[GGA-PBE] hexagonal La9Ni (P-6m2): density = 6.22 g/cm³, energy above competing phases = 56 meV/atom, cohesive energy = 4.31 eV/atom, states at Fermi level = 1.66 per eV per atom
[TPSS] trigonal Al3PSb2 (P3m1): energy of formation = -0.2 eV/atom